DFT results

At the r²SCAN level, CaLa2Cu9 in R-3m shows a cell volume V (hexagonal axes, Z = 3) of 592.2 Å³. At the GGA-PBEsol level, ScRhZn4 in F-43m shows a cell volume V (Z = 4) of 338.4 Å³. At the HSE06+D3 level, AgIn3Sb2Te2 in Fmm2 shows a cell volume V (32 atoms) of 1056 Å³. According to GGA-PBE, CrB-type NbB has a cell volume V of 91.95 Å³ and a number of atoms in the cell of 8. At the rev-vdW-DF2 level, Ta4AlGe in I422 shows a cell volume V of 203.4 Å³ and a number of atoms in the cell of 12. At the HISS level, CsAuF5 in C2/m shows a cell volume V (14 atoms) of 271.4 Å³ and a volume per atom of 19.39 Å³. At the SevenNet-0+D3(BJ) (machine-learned potential) level, ZrSnSSe3 in Pm shows a cell volume V of 287.0 Å³ and a number of formula units Z of 2. At the BEEF-vdW level, La2TaNbSe8 in C2 shows a cell volume V of 660.1 Å³ and a number of atoms in the cell of 24. At the r2SCAN+rVV10 level, Sr2ZrTiO6 in Amm2 shows a cell volume V of 263.7 Å³ and a number of atoms in the cell of 20. According to r²SCAN, Y5SnTe4 in I4/m has a cell volume V of 592.6 Å³, a number of formula units Z of 2 and a volume per atom of 29.63 Å³. According to HSE06, CuScSeS in C2/m has a cell volume V of 318.6 Å³ and a number of formula units Z of 4. At the PET-OMat-S+D3(BJ) (machine-learned potential) level, BrF3 in Cmc21 (remark: doubtful: it relaxed to a cell whose proportions differ from the given one's by over 8%) shows a cell volume V of 265.5 Å³, a number of atoms in the cell of 16 and a volume per atom of 16.59 Å³. At the r²SCAN level, YAu2Si2 in I4/mmm shows a cell volume V of 183.6 Å³ and a number of formula units Z of 2. According to r²SCAN, WRu2 in Cmcm has a cell volume V of 171.6 Å³ and a number of formula units Z of 4. According to LAK, V2GaC in R3m has a cell volume V (hexagonal axes) of 145.6 Å³ and a number of formula units Z of 3. At the r²SCAN level, NiHf3S6 in P31m shows a cell volume V (Z = 1) of 199.6 Å³. At the r2SCAN+D3(BJ) level, ZrTiSe4 in C2/m shows a cell volume V of 284.8 Å³ and a number of formula units Z of 2. According to revTPSS, ScRu8Si7 in Pm-3m has a cell volume V of 202.1 Å³ and a number of atoms in the cell of 16. According to PBE+U, Pb2ZnV2O8 in Cmce has a cell volume V of 822.1 Å³ and a number of atoms in the cell of 52. According to r2SCAN+rVV10, Cs4Sn3Br12 in P4/m has a cell volume V of 691.2 Å³, a number of formula units Z of 1 and a volume per atom of 36.38 Å³. At the LDA level, In3NSb2 in I-4m2 shows a cell volume V of 316.2 Å³, a number of atoms in the cell of 12 and a volume per atom of 26.35 Å³. At the GGA-PBEsol level, alpha-Fe shows a cell volume V of 21.61 Å³, a number of atoms in the cell of 2 and a volume per atom of 10.81 Å³. At the MACE-MPA-0 (machine-learned potential) level, NiAgAl3 in P3m1 shows a cell volume V (5 atoms) of 78.52 Å³. According to r²SCAN, LiMgH3 in C2/m has a cell volume V of 203.2 Å³ and a number of formula units Z of 4. According to r²SCAN, LiCaSb in Pnma has a cell volume V (12 atoms) of 294.7 Å³ and a volume per atom of 24.56 Å³. According to HSE06+D3, CdI2-type YbI2 has a cell volume V of 123.7 Å³ and a number of atoms in the cell of 3. According to r²SCAN, MoPt2Au in P4/mmm has a cell volume V of 63.20 Å³, a number of formula units Z of 1 and a volume per atom of 15.80 Å³. According to GGA-PBE, Ag(BF4)F in P4/n has a cell volume V (Z = 2) of 193.9 Å³ and a volume per atom of 13.85 Å³. At the r²SCAN level, KTi2O4 in Pmmn shows a cell volume V of 391.4 Å³, a number of formula units Z of 4 and a volume per atom of 13.98 Å³. According to SevenNet-l3i5 (machine-learned potential), PuNi3 in R-3m has a cell volume V (hexagonal axes, Z = 9) of 515.0 Å³. According to r²SCAN, Ba3Fe4Zn2As4P2 in I4mm has a cell volume V (Z = 2) of 637.8 Å³. At the PBEsol+SOC level, LiB in P63/mmc shows a cell volume V of 42.44 Å³ and a number of atoms in the cell of 4.